{"compound": "dibarium titanate", "space_group": "No. 42", "method": "r2SCAN meta-GGA", "cell volume V [Å³]": 430.6, "number of atoms in the cell": 28}
{"compound": "Ba(N3)F", "space_group": "No. 194", "method": "HSE06 hybrid DFT", "volume of the conventional unit cell [Å³]": 198.2, "number of atoms in the cell": 10}